Formula & Space group & Functional & Remark & Result \\
\hline
Pt2CuZn & Fm-3m & DFT-PBEsol & - & net magnetic moment 0.00 μB per formula unit \\
maslovite (BiPtTe) & - & DFT (r2SCAN) & - & total magnetic moment 0.00 μB per formula unit \\
Ca$_2$NiMoO$_6$ & P$\bar{1}$ & r2SCAN+U & - & net magnetic moment 0.00 μB/formula unit \\
Mn$_2$CoPd & P4/mmm & DFT (LDA) & doubtful & total magnetic moment 9.02 μB/formula unit \\
(H3PO)(PI3) & P1 & r2SCAN+D4 & - & magnetic moment 0.00 μB/formula unit \\
ZrNbMoB7 & R-3m & DFT-PBE & - & magnetic moment 0.00 μB/formula unit \\
Mn$_2$TiGa & P4/mmm & DFT (r2SCAN) & - & total spin moment 3.54 μB per formula unit \\
AcPt$_2$Pb & Imma & r2SCAN+rVV10 & - & net moment per formula unit 0.00 μB \\
SrCaFeGeO$_6$ & F$\bar{4}$3m & LDA (VWN) & another spin order may be lower & net moment 3.56 μB/formula unit \\
CrSeCl & Pmmn & DFT (r2SCAN) & the magnetic order is undecided & net magnetic moment 3.0 μB per formula unit \\
VTcCl$_6$ & P$\bar{3}$1m & r2SCAN+U & - & total magnetic moment per formula unit 6.0 μB \\
KBa$_3$Sn$_5$SbO$_{16}$ & P2$_1$/m & DFT (r2SCAN) & - & total magnetic moment 0.00 μB per formula unit \\
Li$_2$EuSiO$_4$ & P3$_1$21 & DFT (r2SCAN) & - & total moment μ$_{tot}$ 7.00 μB per formula unit \\
KCuMn$_2$Br$_8$ & P$\bar{3}$ & r2SCAN+U+rVV10 & - & magnetic moment 8.00 μB per formula unit \\
TaMo$_3$ & Pm$\bar{3}$n & DFT (r2SCAN) & - & total spin moment 0.00 μB per formula unit \\
NiFeSe2 & P-4m2 & r2SCAN+rVV10 & not the ground state & total magnetic moment 3.39 μB per formula unit \\
Ba$_2$LaRh$_3$Si$_3$ & Pmmn & r2SCAN+rVV10 & - & total magnetic moment per formula unit 0.00 μB \\
TbSH & P4/nmm & PBEsol+U & another spin order may be lower & magnetic moment 5.92 μB per formula unit \\
AgC$_4$N$_3$ (silver tricyanomethanide) & Fdd2 & DFT (r2SCAN) & - & net moment 0.00 μB/formula unit \\
Mg$_2$FeGa$_3$ & Cmcm & optPBE-vdW & - & total magnetic moment 1.37 μB per formula unit \\
K$_2$GaAlO$_4$ & Pbca & DFT (r2SCAN) & - & net moment per formula unit 0.00 μB \\
Na3FeO3 & P21/c & DFT (r2SCAN) & - & net magnetic moment 0.00 μB per formula unit \\
YPaRe4 & P-3m1 & DFT (r2SCAN) & - & total magnetic moment 0.00 μB per formula unit \\
NiAuCu$_2$ & R3m & r2SCAN+rVV10 & - & magnetic moment 0.37 μB/formula unit \\
Mn$_2$B$_3$ & Cmcm & DFT (r2SCAN) & the magnetic order is undecided & total magnetic moment 0.00 μB per formula unit \\
DyReN2 & C2/m & DFT (r2SCAN) & 4f moments left out & magnetic moment 0.00 μB per formula unit \\
Cs2SrV3F12 & C2/m & r2SCAN+U & - & magnetic moment 7.00 μB/formula unit \\
CaMnBr$_6$ & C2 & hybrid DFT (HSE06) & another spin order may be lower & total magnetic moment 3.00 μB per formula unit \\
CoSnCl$_2$F$_4$ & P$\bar{1}$ & DFT-PBEsol & another spin order may be lower & net magnetic moment 3.00 μB per formula unit \\
cubic dizirconium carbide & - & DFT (r2SCAN) & - & net magnetic moment 0.00 μB/formula unit \\
ScTi$_{15}$O$_{32}$ & Amm2 & r2SCAN+U & the magnetic order is undecided & magnetic moment 0.92 μB per formula unit \\
ThMo$_2$Si$_2$C & P4/mmm & DFT (r2SCAN) & - & net moment per formula unit 0.00 μB \\